Crystal; Space group; System; Method; Remark; Result; lab value
CaAl2O4; P21/m; Li on Ca's site; r²SCAN with HSE06 band edges; further charges may be stable; "acceptor level (0/−) above Ev 1.33 eV; acceptor level (0/−) below Ec 5.55 eV"; -
Ca2Ni4RhGe3 (calcium nickel rhodium germanide); P-4m2; -; r²SCAN; -; average volume per atom 16 A^3/atom; -
Lu8O8H7F; R3m; external pressure of 15 GPa; HSE; -; electron band mass 0.81 m0; -
monoclinic BiMnO3; C2/c; ferromagnetic configuration; TASK; -; "electronic DOS in a window of about ±0.4 eV centered on the Fermi energy 0.099 states/eV per atom; spin polarisation near the Fermi level 100 %; largest local spin magnetic moment μ_spin 4.210 μB"; BiMnO3 (monoclinic perovskite, C2): ordered moment 3.2 μB (for Mn, 20 K, neutron powder diffraction)
Y4N2Te2S; C2/m; -; r²SCAN+SOC; -; "spin-orbit-induced spin splitting in the valence band 0.00 meV; valence-band spin-splitting coefficient α 0.00 eV Å; conduction-band spin splitting 0.00 meV; spin-splitting coefficient αCB 0.00 eV Å"; -
two-layer pseudowollastonite (CaSiO3); -; Li-on-Ca substitution, 8f site at (0.09, 0.24, 0.5), most favorable growth conditions for the defect; r²SCAN with HSE06 band edges; further charges may be stable; "E_f(q = 0, EF = E_VBM) 2.01 eV; E_f(q = -1, EF = E_VBM) 3.86 eV"; -
CaSn4Te5 (calcium tin telluride); Immm; -; r²SCAN+rVV10; -; "energy above the ground-state hull 19 meV/atom; cohesive energy 3.45 eV per atom; ρ 6.00 g/cc; heat of formation with spin-orbit effects included -0.581 eV per atom"; -
RbCaBr3; Pnma; (010) surface, ending in half a plane of RbBr over Br; r²SCAN+rVV10; -; "out-of-plane displacement of outer rubidium atoms (positive away from the slab centre) -0.23 Å; out-of-plane displacement of outer bromine atoms (positive away from the slab centre) 0.09 Å"; -
Mo4Se2STe5; Cm; -; rev-vdW-DF2; -; "E_mix (ref. Mo4S3Te5 and Mo4Se3Te5, both Cm) 1.895 meV/atom; hole eff. mass (directional harmonic avg.) 1.520 m0"; -
Pt2FeAl; P4/mmm; -; r²SCAN+SOC; -; "MCA constant -7.84 MJ/m³; magneto-crystalline anisotropy energy E_MCA -2.8 meV per magnetic atom"; -
BaLu2O4; Pnma; at 600 K; r²SCAN; -; "median velocity of phonons carrying heat along the worst-conducting direction 2.1 km s⁻¹; median lifetime of heat-carrying phonons along the direction of lowest thermal conductivity 11 ps"; -
Ga3In2P4Sb; Cm; -; SevenNet-0 (machine-learned potential); -; Debye temperature from elastic constants 252.8 K; -